First-principles data

According to r²SCAN+rVV10, the (02-21) surface of TlHg3Cd3GeAs3Se12 (R3) has a surface energy γ of 0.45 J/m². At the DFT-r2SCAN level, the (001) surface of Ba6Ni3O11 (Immm) shows a surface energy γ of 0.34 J/m². According to r²SCAN+U, the Mn$_2$TiTcO$_6$(11$\bar{2}$) surface (Pc, No. 7) has a surface energy γ of 1.43 J/m². At the DFT-r2SCAN level, the LaNiCuSn$_2$(100) surface (P4/nmm, No. 129) (no spin) shows a surface energy γ of 1.14 J/m². According to r²SCAN+rVV10, the Nb$_4$VS$_8$(0001) surface (P6$_3$/mmc, No. 194) has a surface energy γ of 0.93 J/m². At the DFT-r2SCAN level, the Ti$_2$FeRu$_4$RhB$_2$(102) surface (P2/m, No. 10) shows a surface energy γ of 2.75 J/m². At the DFT-r2SCAN level, the (100) surface of HfTaN (P4/nmm) (ending in HfTaN over HfTaN) shows a surface energy γ of 2.56 J/m². According to DFT-r2SCAN, the CoAg$_3$Cu$_2$(100) surface (C2/m, No. 12) (16.4 Å film) has a surface energy γ of 1.30 J/m². According to DFT-r2SCAN, the (100) surface of Nb3Au (Pm-3n) (ending in half a plane of Nb over Nb2Au) has a surface energy γ of 2.35 J/m². At the DFT-r2SCAN level, the MgNi$_3$(0001) surface (P6$_3$/mmc, No. 194) (8.2 Å film) shows a surface energy γ of 1.74 J/m². At the vdW-DF-cx level, the Ti$_2$Ru(010) surface (Cmcm, No. 63) (19.8 Å film) (remark: doubtful: it includes the strain energy of another functional's geometry) shows a surface energy γ of 2.74 J/m². According to r²SCAN+rVV10, the (100) surface of TlGaTe2 (I4/mcm) has a surface energy γ of 0.32 J/m². At the r²SCAN+U+rVV10 level, the (10$\bar{1}$7) face of molysite (ferric chloride) (R$\bar{3}$, No. 148) (outermost layer Cl, subsurface Cl and Fe) shows a surface energy γ of 0.20 J/m². According to r²SCAN+rVV10, the AlPoI(20$\bar{1}$) surface (P2$_1$/c, No. 14) has a surface energy γ of 0.19 J/m². According to r²SCAN+rVV10, the SbSi$_{15}$F$_{64}$(100) surface (P$\bar{4}$3m, No. 215) has a surface energy γ of 0.11 J/m². At the DFT-r2SCAN level, the (101̄0) surface of strontium cobalt tantalum oxide Sr₂CoTaO₆ (P6̄2c) (ISPIN = 1) (remark: may be polar) shows a surface energy γ of 1.87 J/m².